DFT results

With r2SCAN + SOC, we obtain for SrSn3Te4 (space group P4/mmm) (remark: The undoped crystal's own electrons and holes change the coefficient by 10 μV/K or more up to 10¹⁸ per cm³ at 600 K and up to 10¹⁹ at 900 K, and the second set's often at heavier doping and lower temperature too. Those values hang on the gap, and on giving electrons and holes the same relaxation time. r2SCAN usually makes a gap too narrow. HSE06 gives these bands a gap of 0.29 eV) an a-axis electrical conductivity per relaxation time σ/τ of the undoped material at 300 K of 0.048 ×10¹⁸ per Ω m s, an a-axis electrical conductivity per relaxation time σ/τ of the undoped material at 600 K of 0.66 ×10¹⁸ per Ω m s, an a-axis electrical conductivity per relaxation time σ/τ of the undoped material at 900 K of 2.7 ×10¹⁸ per Ω m s, an undoped electrical conductivity over relaxation time along the c axis at 300 K of 0.040 ×10¹⁸ per Ω m s, an undoped electrical conductivity over relaxation time along the c axis at 600 K of 0.39 ×10¹⁸ per Ω m s and an undoped electrical conductivity over relaxation time along the c axis at 900 K of 1.2 ×10¹⁸ per Ω m s.